crystal & symmetry & functional & result \\
\hline
Rb4BiPu3Se8 (rubidium bismuth plutonium selenide) & R-3m & r²SCAN+rVV10 & magnitude of ms(Pu) with SOC 4.67 Bohr magnetons; total spin moment M_spin with spin–orbit coupling (SOC) 14.56 μB per formula unit \\
K3TlCo2F9 (potassium thallium cobalt fluoride) & P-3m1 & r²SCAN+U & magnitude of ms(Tl) with SOC 0.19 Bohr magnetons; magnitude of ms(Co) with SOC 2.57 Bohr magnetons \\
Li3Mg2US6 & C2/m & DFT (r2SCAN) & magnitude of ms(U) with SOC 1.09 Bohr magnetons \\
Ni3AuC (nickel gold carbide) & Pm-3m & DFT (r2SCAN) & magnitude of ms(Ni) with SOC 0.27 Bohr magnetons; total spin moment M_spin with spin–orbit coupling (SOC) 0.93 μB per formula unit \\
Ba2CmO4 & Pbam & DFT (r2SCAN) & absolute local spin moment on curium including SOC 5.30 Bohr magnetons \\
Ta4MnRu3 & Pmmm & DFT (r2SCAN) & magnitude of ms(Mn) with SOC 1.59 Bohr magnetons \\
Na3U2NpS6 (sodium uranium neptunium sulfide) & C2/m & DFT (r2SCAN) & magnitude of ms(U) with SOC 2.38 Bohr magnetons; magnitude of ms(Np) with SOC 3.54 Bohr magnetons \\
Sr3Rh4Sb4 & I-43m & DFT (r2SCAN) & magnitude of ms(Rh) with SOC 0.33 Bohr magnetons; total spin moment M_spin with spin–orbit coupling (SOC) 1.85 μB per formula unit \\
BiNiO4 (bismuth nickel oxide) & I41md & r²SCAN+U & magnitude of ms(Ni) with SOC 1.17 Bohr magnetons; total spin moment M_spin with spin–orbit coupling (SOC) 1.00 μB per formula unit \\
NiTe2 (nickel telluride) & Pa-3 & DFT (r2SCAN) & magnitude of ms(Ni) with SOC 0.82 Bohr magnetons \\
V-Ag-Au compound VAgAu2 & P4/mmm & DFT (r2SCAN) & magnitude of ms(V) with SOC 2.02 Bohr magnetons \\
ordered Hf0.5Ti0.5Ag & P4mm & DFT (r2SCAN) & magnitude of ms(Ti) with SOC 0.67 Bohr magnetons \\
Fe-Co-Pt compound Fe5CoPt2 & I4/mmm & DFT (r2SCAN) & magnitude of ms(Co) with SOC 1.99 Bohr magnetons; magnitude of ms(Pt) with SOC 0.45 Bohr magnetons; total spin moment M_spin with spin–orbit coupling (SOC) 17.72 μB per formula unit \\
Gd3ONTe2 & Pnma & DFT (r2SCAN) & magnitude of ms(Gd) with SOC 6.80 Bohr magnetons \\
BaYPuO6 (barium yttrium plutonium oxide) & P-31c & r²SCAN+U & magnitude of ms(Pu) with SOC 1.13 Bohr magnetons; total spin moment M_spin with spin–orbit coupling (SOC) 0.96 μB per formula unit \\
RbNaTaBr6 & P-31c & r²SCAN+rVV10 & magnitude of ms(Ta) with SOC 0.60 Bohr magnetons; total spin moment M_spin with spin–orbit coupling (SOC) 0.98 μB per formula unit \\